Computed values

| formula | symmetry | theory | energy above the convex hull [meV per atom] | cohesive energy Ec [eV atom⁻¹] | density of states at the Fermi level [per eV per atom] | unrenormalized Sommerfeld coefficient γ0 [mJ/(mol K²)] | density ρ [g/cm3] |
|---|---|---|---|---|---|---|---|
| Y2MgCoC (yttrium magnesium cobalt carbide) | P4/mmm, #123 | r2SCAN meta-GGA | 65 | 4.68 | 0.55 | 6.45 | 4.75 |